KNa2PO3S in No. 8, -1.5% biaxial strain parallel to (001), zero out-of-plane strain | r2SCAN meta-GGA | energy relative to the unstrained cell 1.839 meV/atom | mean in-plane stress, positive in tension -1.246 GPa
CuInTe2 in No. 122, -3% [100] uniaxial strain, lateral dimensions fixed | DFT (PBEsol) | energy relative to the unstrained cell 5.861 meV/atom | uniaxial stress, positive in tension -2.150 GPa
FeNi9Cu2 in No. 123, under uniaxial strain of -2.4% in the [001] direction | EAM (force field) | energy relative to the unstrained cell 2.197 meV/atom | uniaxial stress, positive in tension -2.505 GPa
Ni2Ge in No. 194, biaxial ε∥ = +2%, (0001) plane | PET-OMat-S (machine-learned potential) | energy relative to the unstrained cell 10.86 meV/atom | mean in-plane stress, positive in tension 7.153 GPa
Na4AuIBrCl in No. 10, under uniaxial strain of +1.6% in the [001] direction | DFT (PBEsol) | energy relative to the unstrained cell 0.529 meV/atom | uniaxial stress, positive in tension 0.400 GPa
CoAl2SO8 in Cmmm, +1.6% biaxial strain in the (001) plane | DFT (PBEsol) (remark: doubtful: two programs disagree under PBEsol) | energy relative to the unstrained cell 5.097 meV/atom
Si2H2Cl4 in No. 14, under uniaxial strain of +0.5% in the [001] direction | rVV10 | energy relative to the unstrained cell 0.012 meV/atom | uniaxial stress, positive in tension 0.035 GPa
MgZrN2 in I41/amd, -3% biaxial strain in the (001) plane | PET-MAD-S 1.6 (machine-learned potential) | energy relative to the unstrained cell 31.14 meV/atom | mean in-plane stress, positive in tension -15.23 GPa
LaTaO4 in Cmc21, +1.5% biaxial strain in the (100) plane | PET-MAD-S 1.6 (machine-learned potential) | energy relative to the unstrained cell 4.079 meV/atom | mean in-plane stress, positive in tension 3.091 GPa
GaAlN2 in No. 115, +1.6% biaxial strain parallel to (001), zero out-of-plane strain | PET-OMat-S (machine-learned potential) | energy relative to the unstrained cell 6.976 meV/atom | mean in-plane stress, positive in tension 6.041 GPa
LaTeSe2O in P4/nmm, +2.25% biaxial strain in the (001) plane | DFT (PBEsol) (remark: doubtful) | energy relative to the unstrained cell 12.13 meV/atom
AuRhGeS4 in Imma, -2.25% biaxial strain in the (100) plane, other dimensions held | PET-OMat-S (machine-learned potential) | energy relative to the unstrained cell 13.59 meV/atom | mean in-plane stress, positive in tension -5.369 GPa
Ag2CdGeSeTe3 in No. 8, under uniaxial strain of +1% in the [100] direction | vdW-DF-C09 | energy relative to the unstrained cell 0.335 meV/atom | uniaxial stress, positive in tension 0.324 GPa
ScInN2 in No. 59, -3% [001] uniaxial strain, lateral dimensions fixed | PET-OMAD-S (machine-learned potential) | energy relative to the unstrained cell 12.01 meV/atom | uniaxial stress, positive in tension -11.23 GPa
Sc4NiPt3Cu4Sn4 in P-43m, +1% biaxial strain in the (001) plane | r2SCAN meta-GGA (remark: doubtful) | energy relative to the unstrained cell 0.144 meV/atom
LaPtSi in No. 109, biaxial ε∥ = -1.5%, (001) plane | DFT-LDA (remark: doubtful) | energy relative to the unstrained cell 4.863 meV/atom